* InGaAlBN4 [I-4]: r2SCAN unit-cell volume 166.6 Å³, number of atoms in the cell 16, volume per atom 10.41 Å³
* Al4SbAsBi2 [I-4]: PBEsol unit cell volume 459.4 Å³, number of formula units Z 2